DFT (LDA) gives NiAl2 (P-3m1) (remark: doubtful) a Fermi-surface average of vF of 5.924 10⁵ m/s.

AM05 predicts that B2 IrAl (Pm-3m) (at 6 GPa) has a Fermi-surface average of vF of 4.117 10⁵ m/s, a directionally averaged bare plasma frequency of 4.351 eV and a direction-averaged resistivity scaling figure of merit (ρ0λ) of 23.59 10⁻¹⁶ Ω m².

r²SCAN+SOC gives Ti2AgAl (P3m1) a Fermi-surface average of vF of 2.858 10⁵ m/s.

revPBE predicts that Ga (Cmce) (remark: doubtful) has a Fermi-surface average of vF of 7.744 10⁵ m/s.

DFT-PBEsol gives AuCu3-type YIn3 (Pm-3m) (at 2 GPa) (remark: doubtful) a Fermi-surface average of vF of 7.063 10⁵ m/s.

DFT-PBEsol predicts that Ti2CuAg (P4/mmm) (remark: doubtful) has a Fermi-surface average of vF of 3.086 10⁵ m/s.

RPBE predicts that SnAg3 (Pm-3m, no. 221) has a Fermi-surface average of vF of 11.38 10⁵ m/s.

optB88-vdW predicts that β-PdCu has a Fermi-surface average of vF of 3.786 10⁵ m/s.

DFT-PBE gives L12 Pb3Na (remark: doubtful) a Fermi-surface average of vF of 5.732 10⁵ m/s.

DFT (r2SCAN) gives hexagonal close-packed zinc (biaxially strained by -1.2% in the (0001) plane) a Fermi-surface average of vF of 14.23 10⁵ m/s, a directionally averaged bare plasma frequency of 9.395 eV, a basal-plane Drude plasma energy ħω_p of 8.538 eV, an intraband plasma frequency ωp (E ∥ c) of 10.91 eV, a direction-averaged resistivity scaling figure of merit (ρ0λ) of 9.210 10⁻¹⁶ Ω m² and a basal-plane ρλ of 10.67 10⁻¹⁶ Ω m². Experimentally, unstrained Zn (P63/mmc) has a plasma energy of 10.01 eV and a plasma energy of 10 eV.

DFT (LDA) gives Ba (Im-3m) (remark: doubtful) a Fermi-surface average of vF of 3.792 10⁵ m/s.

DFT (r2SCAN) gives L12 yttrium trialuminide a Fermi-surface average of vF of 8.705 10⁵ m/s, a G_Hill of 68.78 GPa, an isotropic Young's modulus in the Voigt–Reuss–Hill (VRH) scheme of 160.9 GPa, a stiffness matrix element C11 of 170.7 GPa, a stiffness matrix element C12 of 36.43 GPa and a stiffness matrix element C44 of 69.90 GPa.

DFT-PBEsol gives L12 Cu3Pd (Pm-3m, no. 221) (biaxially strained by +0.8% in the (001) plane) (remark: doubtful) a Fermi-surface average of vF of 6.955 10⁵ m/s.

DFT-PBEsol gives AgTi (P4/nmm, no. 129) (lattice parameters set to TiCd values) (remark: doubtful) a Fermi-surface average of vF of 2.365 10⁵ m/s.

DFT-PBE gives breithauptite (nickel antimonide) (P6_3/mmc, no. 194) (5 GPa) (remark: doubtful) a Fermi-surface average of vF of 6.451 10⁵ m/s.

DFT-PBEsol predicts that D022 VAl3 (I4/mmm) (+1% biaxial strain in the (001) plane) has a Fermi-surface average of vF of 2.129 10⁵ m/s, a strain energy Es of 2.828 meV/atom and an average in-plane stress (tensile positive) of 3.037 GPa.